We ran rVV10 on Br substituting for Se in SbSeCl (space group P63mc) (1 in 18) (remark: doubtful) and found that its substitution energy is -0.06 eV.
We ran MACE-MPA-0 (machine-learned potential) on Br substituting for Te (site 2 of 5) in Pb5Cd2Se2Te5 (space group Cm) (1 in 15) and found that its substitution energy is -1.01 eV.
When a tin dopant on a nickel site (site 1 of 2) in rhombohedral Ni4BaO8 (space group R-3m, no. 166) (1 in 8) is calculated with DFT-HSE06 (remark: doubtful: it includes the strain energy of another functional's geometry), the substitution energy is -2.73 eV.
When a palladium dopant on a silver site (6-fold site) in cubic Ag8Ca3 (space group Im-3m, no. 229) (1 in 32) is calculated with r2SCAN+D3(BJ)+SOC, the substitution energy is -0.56 eV.
When an indium dopant on a niobium site in hexagonal Au2Nb (space group P6/mmm, no. 191) (1 in 9) is calculated with OFR2 (remark: doubtful: it includes the strain energy of another functional's geometry), the substitution energy is 1.03 eV.
When a manganese dopant on a copper site in chalcopyrite CuBS2 (1 in 8) is calculated with DFT-PBEsol, the substitution energy is 1.17 eV.
We ran DFT-r2SCAN on an aluminum dopant on a zinc site in trigonal ZnCd2SSe2 (space group P3m1, no. 156) (1 in 4) and found that its substitution energy is 0.70 eV.
We ran DFT-HSE06 on a cadmium dopant on a magnesium site in tetragonal Y3Mg2Ca (space group P4/mmm, no. 123) (1 in 8) (remark: doubtful: it includes the strain energy of another functional's geometry) and found that its substitution energy is -0.50 eV.